We ran r2SCAN with HSE06 band edges on a C dopant on an O site (C_O) in R-niobium(V) oxide (at (0, 0, 0), Wyckoff 2a) and found that its emission FWHM at 300 K for hole capture in charge state 0 is 0.60 eV.